HSE06+SOC gives Pd4TiZr2As4 (space group Pm) an intrinsic electrical conductivity divided by the relaxation time at room temperature of 30 ×10¹⁸ per Ω m s, an intrinsic electrical conductivity divided by the relaxation time at 600 K of 31 ×10¹⁸ per Ω m s and an intrinsic electrical conductivity divided by the relaxation time at 900 K of 32 ×10¹⁸ per Ω m s.
r2SCAN+SOC gives WMg3N3 (space group Cmcm) (remark: The undoped crystal's own electrons and holes change the coefficient by 10 μV/K or more up to 10²⁰ per cm³ at 300 K, up to 10²⁰ at 600 K and up to 10²¹ at 900 K, and the second set's often at heavier doping and lower temperature too. Those values, of which some even have their sign reversed, hang on the overlap, and on giving electrons and holes the same relaxation time. r2SCAN can close a real gap) an intrinsic electrical conductivity divided by the relaxation time at room temperature of 110 ×10¹⁸ per Ω m s, an intrinsic electrical conductivity divided by the relaxation time at 600 K of 110 ×10¹⁸ per Ω m s and an intrinsic electrical conductivity divided by the relaxation time at 900 K of 110 ×10¹⁸ per Ω m s.
r2SCAN+SOC gives NbNaO2 (space group P63/mmc) a σ_aa/τ at zero doping and T = 900 K of 0.00032 ×10¹⁸ per Ω m s.
r2SCAN+SOC predicts that strontium niobium oxynitride (space group Ima2) (remark: The undoped crystal's own electrons and holes change the coefficient by 10 μV/K or more up to 10¹⁹ per cm³ at 900 K, and the second set's often at heavier doping and lower temperature too. Those values hang on the gap, and on giving electrons and holes the same relaxation time. r2SCAN usually makes a gap too narrow. HSE06 gives these bands a gap of 1.37 eV) has a σ_aa/τ at zero doping and T = 600 K of 0.0073 ×10¹⁸ per Ω m s, a σ_aa/τ at zero doping and T = 900 K of 0.20 ×10¹⁸ per Ω m s, an intrinsic σ/τ along b at 600 K of 0.0025 ×10¹⁸ per Ω m s, an intrinsic σ/τ along b at 900 K of 0.069 ×10¹⁸ per Ω m s, a σ_cc/τ at zero doping and T = 600 K of 0.00010 ×10¹⁸ per Ω m s and a σ_cc/τ at zero doping and T = 900 K of 0.0043 ×10¹⁸ per Ω m s.
r2SCAN+SOC predicts that SnSiP3 (space group Pnma) (remark: The undoped crystal's own electrons and holes change the coefficient by 10 μV/K or more up to 10²¹ per cm³ at 300 K, up to 10²¹ at 600 K and up to 10²¹ at 900 K, and the second set's often at heavier doping and lower temperature too. Those values, of which some even have their sign reversed, hang on the overlap, and on giving electrons and holes the same relaxation time. r2SCAN can close a real gap. HSE06 gives these bands no gap) has a σ_cc/τ at zero doping and T = 300 K of 140 ×10¹⁸ per Ω m s, a σ_cc/τ at zero doping and T = 600 K of 140 ×10¹⁸ per Ω m s and a σ_cc/τ at zero doping and T = 900 K of 140 ×10¹⁸ per Ω m s.
r2SCAN+SOC predicts that ZrSiS (space group P4/nmm) (remark: The undoped crystal's own electrons and holes change the coefficient by 10 μV/K or more up to 10²⁰ per cm³ at 300 K, up to 10²¹ at 600 K and up to 10²¹ at 900 K, and the second set's often at heavier doping and lower temperature too. Those values hang on the overlap, and on giving electrons and holes the same relaxation time. r2SCAN can close a real gap) has a σ_aa/τ at zero doping and T = 600 K of 190 ×10¹⁸ per Ω m s, a σ_aa/τ at zero doping and T = 900 K of 240 ×10¹⁸ per Ω m s and a σ_cc/τ at zero doping and T = 900 K of 30 ×10¹⁸ per Ω m s.
r2SCAN+SOC predicts that ordered AgGaTe0.5S1.5 (space group C2) has an intrinsic electrical conductivity divided by the relaxation time at 900 K of 0.0026 ×10¹⁸ per Ω m s.
r2SCAN+SOC gives WGe2 (space group Pnma) (remark: The undoped crystal's own electrons and holes change the coefficient by 10 μV/K or more up to 10²¹ per cm³ at 300 K, up to 10²¹ at 600 K and up to 10²¹ at 900 K, and the second set's often at heavier doping and lower temperature too. Those values hang on the overlap, and on giving electrons and holes the same relaxation time. HSE06 gives these bands no gap) an intrinsic electrical conductivity divided by the relaxation time at room temperature of 40 ×10¹⁸ per Ω m s, an intrinsic electrical conductivity divided by the relaxation time at 600 K of 43 ×10¹⁸ per Ω m s and an intrinsic electrical conductivity divided by the relaxation time at 900 K of 46 ×10¹⁸ per Ω m s.
r2SCAN+SOC predicts that IrAsS4 (space group C2/m) (remark: The undoped crystal's own electrons and holes change the coefficient by 10 μV/K or more up to 10¹⁹ per cm³ at 600 K and up to 10²⁰ at 900 K, and the second set's often at heavier doping and lower temperature too. Those values, of which some even have their sign reversed, hang on the gap, and on giving electrons and holes the same relaxation time. r2SCAN usually makes a gap too narrow. HSE06 gives these bands a gap of 0.91 eV) has an intrinsic conductivity normalised by the scattering time τ along the axis of highest σ at room temperature of 0.0044 ×10¹⁸ per Ω m s, an intrinsic conductivity normalised by the scattering time τ along the axis of highest σ at 600 K of 0.43 ×10¹⁸ per Ω m s, an intrinsic conductivity normalised by the scattering time τ along the axis of highest σ at 900 K of 2.4 ×10¹⁸ per Ω m s, an undoped σ/τ along the second-best conducting axis at room temperature of 0.0035 ×10¹⁸ per Ω m s, an undoped σ/τ along the second-best conducting axis at 600 K of 0.34 ×10¹⁸ per Ω m s and an undoped σ/τ along the second-best conducting axis at 900 K of 1.8 ×10¹⁸ per Ω m s.
HSE06+SOC gives silver zinc tin sulfide (space group I-42m) an intrinsic electrical conductivity divided by the relaxation time at 900 K of 0.0017 ×10¹⁸ per Ω m s.
HSE06+SOC predicts that ordered Hg0.5Cd0.5Se (space group Pmn21) has a σ_aa/τ at zero doping and T = 300 K of 2.2e-05 ×10¹⁸ per Ω m s, a σ_aa/τ at zero doping and T = 600 K of 0.015 ×10¹⁸ per Ω m s, a σ_aa/τ at zero doping and T = 900 K of 0.16 ×10¹⁸ per Ω m s, an intrinsic σ/τ along b at room temperature of 1.9e-05 ×10¹⁸ per Ω m s, an intrinsic σ/τ along b at 600 K of 0.013 ×10¹⁸ per Ω m s and an intrinsic σ/τ along b at 900 K of 0.15 ×10¹⁸ per Ω m s.
r2SCAN+SOC predicts that Sr4N2S (space group Cmcm) (remark: The undoped crystal's own electrons and holes change the coefficient by 10 μV/K or more up to 10¹⁹ per cm³ at 900 K, and the second set's often at heavier doping and lower temperature too. Those values, of which some even have their sign reversed, hang on the gap, and on giving electrons and holes the same relaxation time. r2SCAN usually makes a gap too narrow. HSE06 gives these bands a gap of 1.32 eV) has a σ_aa/τ at zero doping and T = 600 K of 0.0013 ×10¹⁸ per Ω m s, a σ_aa/τ at zero doping and T = 900 K of 0.040 ×10¹⁸ per Ω m s, an intrinsic σ/τ along b at 600 K of 0.0011 ×10¹⁸ per Ω m s, an intrinsic σ/τ along b at 900 K of 0.034 ×10¹⁸ per Ω m s, a σ_cc/τ at zero doping and T = 600 K of 0.0011 ×10¹⁸ per Ω m s and a σ_cc/τ at zero doping and T = 900 K of 0.037 ×10¹⁸ per Ω m s.
r2SCAN+SOC gives ordered Hg0.8Cd0.2S (space group P3m1) (remark: The undoped crystal's own electrons and holes change the coefficient by 10 μV/K or more up to 10¹⁹ per cm³ at 300 K, up to 10²⁰ at 600 K and up to 10²⁰ at 900 K, and the second set's often at heavier doping and lower temperature too. Those values, of which some even have their sign reversed, hang on the gap, and on giving electrons and holes the same relaxation time. r2SCAN usually makes a gap too narrow) a σ_aa/τ at zero doping and T = 300 K of 0.26 ×10¹⁸ per Ω m s, a σ_aa/τ at zero doping and T = 600 K of 1.0 ×10¹⁸ per Ω m s and a σ_aa/τ at zero doping and T = 900 K of 2.1 ×10¹⁸ per Ω m s.
r2SCAN+SOC predicts that ordered Mg0.25Hg0.5Cd0.25Te (space group I-42m) (remark: The undoped crystal's own electrons and holes change the coefficient by 10 μV/K or more up to 10¹⁸ per cm³ at 600 K and up to 10¹⁹ at 900 K, and the second set's often at heavier doping and lower temperature too. Those values, of which some even have their sign reversed, hang on the gap, and on giving electrons and holes the same relaxation time. r2SCAN usually makes a gap too narrow. HSE06 gives these bands a gap of 0.85 eV) has an intrinsic electrical conductivity divided by the relaxation time at room temperature of 5.8e-05 ×10¹⁸ per Ω m s, an intrinsic electrical conductivity divided by the relaxation time at 600 K of 0.023 ×10¹⁸ per Ω m s and an intrinsic electrical conductivity divided by the relaxation time at 900 K of 0.20 ×10¹⁸ per Ω m s.
r2SCAN+SOC predicts that triclinic silver dimolybdate has an intrinsic conductivity normalised by the scattering time τ along the axis of highest σ at 900 K of 6.2e-05 ×10¹⁸ per Ω m s, an undoped σ/τ along the second-best conducting axis at 900 K of 3.6e-05 ×10¹⁸ per Ω m s and an undoped σ/τ along the least conducting axis at 900 K of 1.4e-05 ×10¹⁸ per Ω m s.
r2SCAN+SOC gives TbAs (space group Fm-3m) (remark: The undoped crystal's own electrons and holes change the coefficient by 10 μV/K or more up to 10²⁰ per cm³ at 300 K, up to 10²¹ at 600 K and up to 10²¹ at 900 K, and the second set's often at heavier doping and lower temperature too. Those values, of which some even have their sign reversed, hang on the overlap, and on giving electrons and holes the same relaxation time. r2SCAN can close a real gap. In the DFT code and without spin-orbit coupling, HSE06 gives these bands no gap) an intrinsic electrical conductivity divided by the relaxation time at room temperature of 78 ×10¹⁸ per Ω m s, an intrinsic electrical conductivity divided by the relaxation time at 600 K of 79 ×10¹⁸ per Ω m s and an intrinsic electrical conductivity divided by the relaxation time at 900 K of 82 ×10¹⁸ per Ω m s.
HSE06+SOC gives pyrite-type nickel diphosphide an intrinsic electrical conductivity divided by the relaxation time at room temperature of 6.5 ×10¹⁸ per Ω m s, an intrinsic electrical conductivity divided by the relaxation time at 600 K of 15 ×10¹⁸ per Ω m s and an intrinsic electrical conductivity divided by the relaxation time at 900 K of 26 ×10¹⁸ per Ω m s.
r2SCAN+SOC predicts that Zn2CaP2 (space group P-3m1) (remark: The undoped crystal's own electrons and holes change the coefficient by 10 μV/K or more up to 10¹⁸ per cm³ at 900 K, and the second set's often at heavier doping and lower temperature too. Those values hang on the gap, and on giving electrons and holes the same relaxation time. r2SCAN usually makes a gap too narrow. HSE06 gives these bands a gap of 1.51 eV) has a σ_aa/τ at zero doping and T = 600 K of 0.00027 ×10¹⁸ per Ω m s, a σ_aa/τ at zero doping and T = 900 K of 0.018 ×10¹⁸ per Ω m s, a σ_cc/τ at zero doping and T = 600 K of 9.3e-05 ×10¹⁸ per Ω m s and a σ_cc/τ at zero doping and T = 900 K of 0.0067 ×10¹⁸ per Ω m s.
HSE06+SOC predicts that calcium metaplumbate (space group Pnma) has an intrinsic electrical conductivity divided by the relaxation time at 900 K of 0.00020 ×10¹⁸ per Ω m s.
r2SCAN+SOC predicts that CuAg2PO4 (space group P1) (remark: The undoped crystal's own electrons and holes change the coefficient by 10 μV/K or more up to 10¹⁹ per cm³ at 600 K and up to 10²⁰ at 900 K, and the second set's often at heavier doping and lower temperature too. Those values, of which some even have their sign reversed, hang on the gap, and on giving electrons and holes the same relaxation time. r2SCAN usually makes a gap too narrow. HSE06 gives these bands a gap of 1.60 eV) has an intrinsic conductivity normalised by the scattering time τ along the axis of highest σ at 600 K of 0.027 ×10¹⁸ per Ω m s, an intrinsic conductivity normalised by the scattering time τ along the axis of highest σ at 900 K of 0.40 ×10¹⁸ per Ω m s, an undoped σ/τ along the second-best conducting axis at 600 K of 0.013 ×10¹⁸ per Ω m s, an undoped σ/τ along the second-best conducting axis at 900 K of 0.20 ×10¹⁸ per Ω m s, an undoped σ/τ along the least conducting axis at 600 K of 0.0078 ×10¹⁸ per Ω m s and an undoped σ/τ along the least conducting axis at 900 K of 0.12 ×10¹⁸ per Ω m s.
r2SCAN+SOC gives ordered CdTe0.25Se0.25S0.5 (space group I-42m) (remark: The undoped crystal's own electrons and holes change the coefficient by 10 μV/K or more up to 10¹⁸ per cm³ at 900 K, and the second set's often at heavier doping and lower temperature too. Those values hang on the gap, and on giving electrons and holes the same relaxation time. r2SCAN usually makes a gap too narrow. HSE06 gives these bands a gap of 1.44 eV) a σ_aa/τ at zero doping and T = 600 K of 0.00019 ×10¹⁸ per Ω m s, a σ_aa/τ at zero doping and T = 900 K of 0.010 ×10¹⁸ per Ω m s, a σ_cc/τ at zero doping and T = 600 K of 0.00019 ×10¹⁸ per Ω m s and a σ_cc/τ at zero doping and T = 900 K of 0.010 ×10¹⁸ per Ω m s.
r2SCAN+SOC predicts that copper(I) phosphate (space group P-3m1) (remark: The undoped crystal's own electrons and holes change the coefficient by 10 μV/K or more up to 10¹⁹ per cm³ at 600 K and up to 10²⁰ at 900 K, and the second set's often at heavier doping and lower temperature too. Those values, of which some even have their sign reversed, hang on the gap, and on giving electrons and holes the same relaxation time. r2SCAN usually makes a gap too narrow. HSE06 gives these bands a gap of 1.96 eV) has a σ_aa/τ at zero doping and T = 600 K of 0.028 ×10¹⁸ per Ω m s, a σ_aa/τ at zero doping and T = 900 K of 0.48 ×10¹⁸ per Ω m s, a σ_cc/τ at zero doping and T = 600 K of 0.0014 ×10¹⁸ per Ω m s and a σ_cc/τ at zero doping and T = 900 K of 0.018 ×10¹⁸ per Ω m s.
r2SCAN+SOC gives CdHg2Se3 (space group Cc) (remark: The undoped crystal's own electrons and holes change the coefficient by 10 μV/K or more up to 10¹⁹ per cm³ at 300 K, up to 10²⁰ at 600 K and up to 10²⁰ at 900 K, and the second set's often at heavier doping and lower temperature too. Those values, of which some even have their sign reversed, hang on the gap, and on giving electrons and holes the same relaxation time. r2SCAN can close a real gap) an undoped σ/τ along the least conducting axis at room temperature of 0.57 ×10¹⁸ per Ω m s, an undoped σ/τ along the least conducting axis at 600 K of 1.5 ×10¹⁸ per Ω m s and an undoped σ/τ along the least conducting axis at 900 K of 2.8 ×10¹⁸ per Ω m s.
r2SCAN+SOC gives InAgBaSe3 (space group P21/m) (remark: The undoped crystal's own electrons and holes change the coefficient by 10 μV/K or more up to 10¹⁸ per cm³ at 900 K, and the second set's often at heavier doping and lower temperature too. Those values hang on the gap, and on giving electrons and holes the same relaxation time. r2SCAN usually makes a gap too narrow. HSE06 gives these bands a gap of 1.30 eV) an intrinsic electrical conductivity divided by the relaxation time at 600 K of 0.00059 ×10¹⁸ per Ω m s and an intrinsic electrical conductivity divided by the relaxation time at 900 K of 0.019 ×10¹⁸ per Ω m s.
HSE06+SOC predicts that HgZnSe2 (space group Pmn21) has a σ_aa/τ at zero doping and T = 900 K of 0.035 ×10¹⁸ per Ω m s, an intrinsic σ/τ along b at 600 K of 0.0010 ×10¹⁸ per Ω m s, an intrinsic σ/τ along b at 900 K of 0.027 ×10¹⁸ per Ω m s, a σ_cc/τ at zero doping and T = 600 K of 0.00099 ×10¹⁸ per Ω m s and a σ_cc/τ at zero doping and T = 900 K of 0.026 ×10¹⁸ per Ω m s.
r2SCAN+SOC gives BiZnBa2P (space group P21/m) (remark: The undoped crystal's own electrons and holes change the coefficient by 10 μV/K or more up to 10¹⁸ per cm³ at 600 K and up to 10¹⁹ at 900 K, and the second set's often at heavier doping and lower temperature too. Those values hang on the gap, and on giving electrons and holes the same relaxation time. r2SCAN usually makes a gap too narrow. HSE06 gives these bands a gap of 0.64 eV) an undoped σ/τ along the least conducting axis at room temperature of 0.00031 ×10¹⁸ per Ω m s, an undoped σ/τ along the least conducting axis at 600 K of 0.048 ×10¹⁸ per Ω m s and an undoped σ/τ along the least conducting axis at 900 K of 0.29 ×10¹⁸ per Ω m s.
r2SCAN+SOC gives Ba3Rh(CN)3 (space group P63/m) (remark: The undoped crystal's own electrons and holes change the coefficient by 10 μV/K or more up to 10¹⁹ per cm³ at 600 K and up to 10²⁰ at 900 K, and the second set's often at heavier doping and lower temperature too. Those values, of which some even have their sign reversed, hang on the gap, and on giving electrons and holes the same relaxation time. r2SCAN usually makes a gap too narrow. HSE06 gives these bands a gap of 0.97 eV) an intrinsic electrical conductivity divided by the relaxation time at room temperature of 7.8e-05 ×10¹⁸ per Ω m s, an intrinsic electrical conductivity divided by the relaxation time at 600 K of 0.043 ×10¹⁸ per Ω m s and an intrinsic electrical conductivity divided by the relaxation time at 900 K of 0.41 ×10¹⁸ per Ω m s.
HSE06+SOC predicts that CoGeS (space group P21/c) has an intrinsic conductivity normalised by the scattering time τ along the axis of highest σ at room temperature of 0.0029 ×10¹⁸ per Ω m s, an intrinsic conductivity normalised by the scattering time τ along the axis of highest σ at 600 K of 0.40 ×10¹⁸ per Ω m s, an intrinsic conductivity normalised by the scattering time τ along the axis of highest σ at 900 K of 2.6 ×10¹⁸ per Ω m s, an undoped σ/τ along the second-best conducting axis at room temperature of 0.0023 ×10¹⁸ per Ω m s, an undoped σ/τ along the second-best conducting axis at 600 K of 0.33 ×10¹⁸ per Ω m s and an undoped σ/τ along the second-best conducting axis at 900 K of 2.2 ×10¹⁸ per Ω m s.
HSE06+SOC gives Ag5PO4Te (space group P4/nmm) a σ_aa/τ at zero doping and T = 900 K of 0.0017 ×10¹⁸ per Ω m s and a σ_cc/τ at zero doping and T = 900 K of 0.0013 ×10¹⁸ per Ω m s.
r2SCAN+SOC predicts that GaMgLa (space group P-62m) (remark: The undoped crystal's own electrons and holes change the coefficient by 10 μV/K or more up to 10²⁰ per cm³ at 300 K, up to 10²¹ at 600 K and up to 10²¹ at 900 K, and the second set's often at heavier doping and lower temperature too. Those values, of which some even have their sign reversed, hang on the overlap, and on giving electrons and holes the same relaxation time. r2SCAN can close a real gap. HSE06 gives these bands no gap) has a σ_aa/τ at zero doping and T = 300 K of 16 ×10¹⁸ per Ω m s, a σ_aa/τ at zero doping and T = 600 K of 21 ×10¹⁸ per Ω m s, a σ_aa/τ at zero doping and T = 900 K of 26 ×10¹⁸ per Ω m s, a σ_cc/τ at zero doping and T = 300 K of 36 ×10¹⁸ per Ω m s, a σ_cc/τ at zero doping and T = 600 K of 44 ×10¹⁸ per Ω m s and a σ_cc/τ at zero doping and T = 900 K of 55 ×10¹⁸ per Ω m s.
r2SCAN+SOC gives AuGeAs (space group C2) (remark: The undoped crystal's own electrons and holes change the coefficient by 10 μV/K or more up to 10¹⁹ per cm³ at 600 K and up to 10²⁰ at 900 K, and the second set's often at heavier doping and lower temperature too. Those values hang on the gap, and on giving electrons and holes the same relaxation time. r2SCAN usually makes a gap too narrow. HSE06 gives these bands a gap of 0.46 eV) an undoped σ/τ along the least conducting axis at room temperature of 0.0030 ×10¹⁸ per Ω m s, an undoped σ/τ along the least conducting axis at 600 K of 0.15 ×10¹⁸ per Ω m s and an undoped σ/τ along the least conducting axis at 900 K of 0.85 ×10¹⁸ per Ω m s.
r2SCAN+SOC gives half-Heusler YPdBi (space group F-43m) (remark: The undoped crystal's own electrons and holes change the coefficient by 10 μV/K or more up to 10¹⁹ per cm³ at 300 K, up to 10²⁰ at 600 K and up to 10²⁰ at 900 K, and the second set's often at heavier doping and lower temperature too. Those values, of which some even have their sign reversed, hang on the gap, and on giving electrons and holes the same relaxation time. HSE06 gives these bands a gap of 0.12 eV) an intrinsic electrical conductivity divided by the relaxation time at room temperature of 1.0 ×10¹⁸ per Ω m s, an intrinsic electrical conductivity divided by the relaxation time at 600 K of 4.1 ×10¹⁸ per Ω m s and an intrinsic electrical conductivity divided by the relaxation time at 900 K of 8.5 ×10¹⁸ per Ω m s.